{"formula": "amorphous Ge0.29As0.21Te0.42Se0.08", "xc": "r2SCAN+rVV10", "remark": "a learned potential made the glass; its conductivities tend to be high", "κ_min (Cahill-Pohl, 300 K) [W/(m K)]": 0.27, "Cahill–Pohl κ_min(T → ∞) [W/(m K)]": 0.28, "longitudinal speed of sound [km/s]": 2.38, "transverse speed of sound [km/s]": 1.29}
{"formula": "amorphous Ta0.59Y0.22Si0.19O2.185", "xc": "r2SCAN+rVV10", "remark": "a learned potential made the glass", "κ_min (Cahill-Pohl, 300 K) [W/(m K)]": 0.75, "Cahill–Pohl κ_min(T → ∞) [W/(m K)]": 0.80, "longitudinal speed of sound [km/s]": 4.05, "transverse speed of sound [km/s]": 2.23}
{"formula": "amorphous In0.45Zn0.32Ge0.23O1.455", "xc": "r2SCAN+rVV10", "remark": "a learned potential made the glass", "κ_min (Cahill-Pohl, 300 K) [W/(m K)]": 0.88, "Cahill–Pohl κ_min(T → ∞) [W/(m K)]": 0.98, "longitudinal speed of sound [km/s]": 4.81, "transverse speed of sound [km/s]": 2.43}
{"formula": "amorphous Sb33Ge30S37", "xc": "r2SCAN+rVV10", "remark": "a learned potential made the glass; its conductivities tend to be high", "κ_min (Cahill-Pohl, 300 K) [W/(m K)]": 0.38, "Cahill–Pohl κ_min(T → ∞) [W/(m K)]": 0.39, "longitudinal speed of sound [km/s]": 2.96, "transverse speed of sound [km/s]": 1.65}
{"formula": "amorphous Si0.78O0.1H0.12 (2.380 g/cm3)", "xc": "r2SCAN+rVV10", "remark": "a learned potential made the glass", "κ_min (Cahill-Pohl, 300 K) [W/(m K)]": 1.1, "Cahill–Pohl κ_min(T → ∞) [W/(m K)]": 1.3, "longitudinal speed of sound [km/s]": 7.38, "transverse speed of sound [km/s]": 4.13}
{"formula": "amorphous Hf0.55Nb0.45O2.225", "xc": "r2SCAN+rVV10", "remark": "a learned potential made the glass", "κ_min (Cahill-Pohl, 300 K) [W/(m K)]": 0.90, "Cahill–Pohl κ_min(T → ∞) [W/(m K)]": 1.0, "longitudinal speed of sound [km/s]": 4.78, "transverse speed of sound [km/s]": 2.56}
{"formula": "amorphous Ge0.14Te0.86", "xc": "r2SCAN+rVV10", "remark": "a learned potential made the glass; its conductivities tend to be high", "κ_min (Cahill-Pohl, 300 K) [W/(m K)]": 0.23, "Cahill–Pohl κ_min(T → ∞) [W/(m K)]": 0.23, "longitudinal speed of sound [km/s]": 2.15, "transverse speed of sound [km/s]": 1.15}
{"formula": "amorphous Si0.19C0.53O0.09H0.19 (2.348 g/cm3)", "xc": "r2SCAN+rVV10", "remark": "a learned potential made the glass", "κ_min (Cahill-Pohl, 300 K) [W/(m K)]": 1.7, "Cahill–Pohl κ_min(T → ∞) [W/(m K)]": 2.5, "longitudinal speed of sound [km/s]": 9.40, "transverse speed of sound [km/s]": 5.42}
{"formula": "amorphous In0.68Sn0.23Si0.09O1.66", "xc": "r2SCAN+rVV10", "remark": "a learned potential made the glass", "κ_min (Cahill-Pohl, 300 K) [W/(m K)]": 0.93, "Cahill–Pohl κ_min(T → ∞) [W/(m K)]": 1.0, "longitudinal speed of sound [km/s]": 5.10, "transverse speed of sound [km/s]": 2.60}
{"formula": "amorphous Ge0.11Se0.81S0.08", "xc": "r2SCAN+rVV10", "remark": "a learned potential made the glass; its conductivities tend to be high", "κ_min (Cahill-Pohl, 300 K) [W/(m K)]": 0.23, "Cahill–Pohl κ_min(T → ∞) [W/(m K)]": 0.23, "longitudinal speed of sound [km/s]": 1.98, "transverse speed of sound [km/s]": 1.06}
{"formula": "amorphous silicon zirconium oxynitride (Zr/(Si+Zr) = 0.05, N/(N+O) = 0.59)", "xc": "r2SCAN+rVV10", "remark": "a learned potential made the glass", "κ_min (Cahill-Pohl, 300 K) [W/(m K)]": 1.4, "Cahill–Pohl κ_min(T → ∞) [W/(m K)]": 1.9, "longitudinal speed of sound [km/s]": 8.38, "transverse speed of sound [km/s]": 4.77}
{"formula": "amorphous silicon-carbon (40 at.% Si and 60 at.% C, 2.815 g/cm3)", "xc": "r2SCAN+rVV10", "remark": "a learned potential made the glass", "κ_min (Cahill-Pohl, 300 K) [W/(m K)]": 1.7, "Cahill–Pohl κ_min(T → ∞) [W/(m K)]": 2.7, "longitudinal speed of sound [km/s]": 10.6, "transverse speed of sound [km/s]": 6.71}
{"formula": "amorphous Ge0.16Te0.5S0.34", "xc": "r2SCAN+rVV10", "remark": "a learned potential made the glass; the alloy has partly unmixed; its conductivities tend to be high", "κ_min (Cahill-Pohl, 300 K) [W/(m K)]": 0.26, "Cahill–Pohl κ_min(T → ∞) [W/(m K)]": 0.27, "longitudinal speed of sound [km/s]": 2.28, "transverse speed of sound [km/s]": 1.27}
{"formula": "amorphous Si0.63Y0.25Al0.12O1.815", "xc": "r2SCAN+rVV10", "remark": "a learned potential made the glass", "κ_min (Cahill-Pohl, 300 K) [W/(m K)]": 1.0, "Cahill–Pohl κ_min(T → ∞) [W/(m K)]": 1.2, "longitudinal speed of sound [km/s]": 5.58, "transverse speed of sound [km/s]": 3.21}
{"formula": "amorphous Ti48La35Hf17 oxide", "xc": "r2SCAN+rVV10", "remark": "a learned potential made the glass", "κ_min (Cahill-Pohl, 300 K) [W/(m K)]": 0.92, "Cahill–Pohl κ_min(T → ∞) [W/(m K)]": 1.0, "longitudinal speed of sound [km/s]": 5.06, "transverse speed of sound [km/s]": 2.62}
{"formula": "amorphous Si90N10 at 2.432 g/cm³", "xc": "r2SCAN+rVV10", "remark": "a learned potential made the glass", "κ_min (Cahill-Pohl, 300 K) [W/(m K)]": 1.1, "Cahill–Pohl κ_min(T → ∞) [W/(m K)]": 1.4, "longitudinal speed of sound [km/s]": 7.86, "transverse speed of sound [km/s]": 4.50}